Calculated properties

When Sc2Mn3Cd4 (#69) is calculated with HSE06, the unit-cell volume is 744.4 Å³ and the number of formula units Z is 4.